Simulation summary

* digallium triselenide (No. 109): rMS-RPBEl unit-cell volume 592.5 Å³, number of formula units Z 4
* Ta2MnS2Se4 (No. 156): rev-vdW-DF2 cell volume V 188.4 Å³, number of formula units Z 1, volume per atom 20.94 Å³
* LiMnO2 (P-1): DFT (PBE) volume of the conventional unit cell 37.86 Å³, number of atoms in the cell 4
* NbSiC2 (No. 115): optB88-vdW conventional cell volume (Z = 1) 50.33 Å³, volume per atom 12.58 Å³